{"formula": "BaNi2Si2N", "sg": "I4/mmm", "xc": "HSE06", "lowest optical phonon frequency at Γ (imaginary shown as negative) [cm^-1]": 138.8}